r²SCAN run on Nb₅Si₃ in I4/mcm, no. 140 finished: minimum over directions of the phonon-limited resistivity ρ at 300 K (r2SCAN, with SOC correction if any) = 24.04 uOhm cm